We ran r2SCAN+U+rVV10 on TlCuScBr6 (C2) and found that its average Bader volume of Tl is 31.7 Å3, its average Bader volume of Cu is 12.3 Å3, its average Bader volume of Sc is 10.4 Å3 and its average Bader volume of Br is 36.7 Å3.
We ran r2SCAN+rVV10 on RaSn5Br12 (C2/m) and found that its average Bader volume of Ra is 32.4 Å3, its average Bader volume of Sn is 24.1 Å3 and its average Bader volume of Br is 39.5 Å3.
We ran r2SCAN on LiInSnF6 (P-31c) and found that its average Bader volume of Li is 3.0 Å3, its average Bader volume of In is 11.3 Å3, its average Bader volume of Sn is 20.0 Å3 and its average Bader volume of F is 15.7 Å3.
When CuMn10N8 (C2/m) is calculated with r2SCAN, the average Bader volume of Cu is 11.9 Å3, the average Bader volume of Mn is 10.0 Å3 and the average Bader volume of N is 10.6 Å3.
When Sr2IrNbO6 (C2/m) is calculated with r2SCAN, the average Bader volume of Sr is 15.8 Å3, the average Bader volume of Ir is 12.7 Å3, the average Bader volume of Nb is 8.8 Å3 and the average Bader volume of O is 12.2 Å3.
When Mn2NiZnN (P4/mmm) is calculated with r2SCAN, the average Bader volume of Mn is 11.1 Å3, the average Bader volume of Ni is 12.0 Å3, the average Bader volume of Zn is 15.0 Å3 and the average Bader volume of N is 8.9 Å3.
We ran r2SCAN on Hf2TiPd2Cu2As4 (Pm) and found that its average Bader volume of Hf is 13.8 Å3, its average Bader volume of Ti is 11.0 Å3, its average Bader volume of Pd is 18.3 Å3, its average Bader volume of Cu is 12.9 Å3 and its average Bader volume of As is 21.4 Å3.
We ran r2SCAN on CaSeF6 (R-3) and found that its average Bader volume of Ca is 12.1 Å3, its average Bader volume of Se is 9.4 Å3 and its average Bader volume of F is 16.7 Å3.
When TmAg2In (Fm-3m) is calculated with r2SCAN, the average Bader volume of Tm is 15.6 Å3, the average Bader volume of Ag is 22.0 Å3 and the average Bader volume of In is 21.8 Å3.
We ran r2SCAN on Sc4MgPdZn2 (R-3m) and found that its average Bader volume of Sc is 12.9 Å3, its average Bader volume of Mg is 9.3 Å3, its average Bader volume of Pd is 29.6 Å3 and its average Bader volume of Zn is 31.9 Å3.
We ran r2SCAN on Hf2NiSi2 (P4/mbm) and found that its average Bader volume of Hf is 14.1 Å3, its average Bader volume of Ni is 15.3 Å3 and its average Bader volume of Si is 17.1 Å3.
We ran r2SCAN+U on Ba2CeNbO6 (C2/m) and found that its average Bader volume of Ba is 23.6 Å3, its average Bader volume of Ce is 17.1 Å3, its average Bader volume of Nb is 8.9 Å3 and its average Bader volume of O is 14.5 Å3.